Computed values

With r2SCAN meta-GGA, we obtain for Ca6 Co1 Mn2 Ni1 O12 (R32) (remark: not the ground state) a magnetic moment of 11.0 μB per formula unit.
Calculations on Cu1 Mg1 O2 (Pm) with r2SCAN meta-GGA (remark: another spin order may be lower) yield a net moment per formula unit of 0.99 μB.
With r2SCAN meta-GGA, we obtain for Co1 Mn2 P2 (P-4m2) a magnetic moment of 0.00 μB per formula unit.
Calculations on zinc-blende CuF with r²SCAN+D4 yield a net magnetisation of 0.00 μB per formula unit.